Within DFT (r2SCAN), Mg<sub>3</sub>SnTe<sub>4</sub> in R-3m is found to have a unit cell volume (hexagonal axes) of 671.0 Å³, a number of atoms in the cell of 24 and a volume per atom of 27.96 Å³.
Within DFT (r2SCAN), Co<sub>7</sub>H in R-3m is found to have a unit cell volume (hexagonal axes, 24 atoms) of 231.8 Å³.